In5N3As2 (R3m) was studied in PBEsol, where its cell volume (hexagonal axes, 30 atoms) equals 597.1 Å³.
Heusler YPd2Sn was studied in SOGGA, where its cell volume equals 296.7 Å³ and its number of atoms in the cell equals 16.
lithium orthoniobate (I-42m) was studied in r²SCAN+U, where its cell volume (16 atoms) equals 181.1 Å³.
Within r²SCAN+rVV10, Zr3MnAl3Si2 (P-62m) is found to have a cell volume (Z = 1) of 148.8 Å³.
TaW2Re (F-43m) was studied in PET-OMat-S (machine-learned potential), where its cell volume (Z = 4) equals 260.7 Å³ and its volume per atom equals 16.29 Å³.
Within PBE, Sc2O2Se (I4/mmm) is found to have a cell volume (10 atoms) of 150.7 Å³ and a volume per atom of 15.07 Å³.
Within PBEsol+D3(BJ), Mg5CdTeS2Se3 (Pmm2) is found to have a cell volume of 237.3 Å³ and a number of atoms in the cell of 12.
CrTi3Sb2(PO4)6 (P1) was studied in r²SCAN+U, where its cell volume (36 atoms) equals 469.1 Å³ and its volume per atom equals 13.03 Å³.
Within PBEsol, HfNbF6 (Fm-3m) is found to have a cell volume (Z = 4) of 560.4 Å³.
Ga3AlP4 (Cm) was studied in RPBE, where its cell volume equals 346.8 Å³ and its number of formula units Z equals 2.
Within r²SCAN+rVV10, ZnInSbSe (R3m) is found to have a cell volume (hexagonal axes) of 346.8 Å³ and a number of atoms in the cell of 12.
Bi2(SeO3)2(SeO4) (C2/c) was studied in r²SCAN, where its cell volume equals 902.4 Å³, its number of formula units Z equals 4 and its volume per atom equals 15.04 Å³.
Within PBEsol, rhombohedral nickel selenide is found to have a cell volume (hexagonal axes) of 275.8 Å³ and a number of formula units Z of 9.
Pt5GaP (P4/mmm) was studied in r²SCAN, where its cell volume (7 atoms) equals 105.5 Å³.
LiAg5Sb2O8 (P-4) was studied in r²SCAN, where its cell volume equals 235.9 Å³ and its number of atoms in the cell equals 16.
tantalum arsenide (I4_1md) was studied in PBEsol, where its cell volume equals 136.7 Å³ and its number of atoms in the cell equals 8.
MgCu2SiSe4 (I-42m) was studied in r²SCAN, where its cell volume (16 atoms) equals 350.8 Å³.
Within r²SCAN+rVV10, C17H16N4S (P-1) is found to have a cell volume of 729.6 Å³ and a number of formula units Z of 2.
CoAuBi4 (C2/m) was studied in rev-vdW-DF2, where its cell volume equals 300.0 Å³ and its number of formula units Z equals 2.
InGa3As3N (Pm) was studied in PET-OMat-S (machine-learned potential), where its cell volume (8 atoms) equals 172.3 Å³.
Pb7S6Te (R-3m) was studied in PET-MAD-S 1.6 (machine-learned potential), where its cell volume (hexagonal axes) equals 1171 Å³, its number of formula units Z equals 3 and its volume per atom equals 27.88 Å³.
Within r²SCAN, ZrNb3 (Immm) is found to have a cell volume of 153.1 Å³ and a number of atoms in the cell of 8.
Cu2GeTeS2 (Imm2) was studied in r²SCAN, where its cell volume (12 atoms) equals 250.3 Å³ and its volume per atom equals 20.86 Å³.
Within r²SCAN, AlGaO3 (C2/c) is found to have a cell volume of 392.7 Å³, a number of formula units Z of 8 and a volume per atom of 9.817 Å³.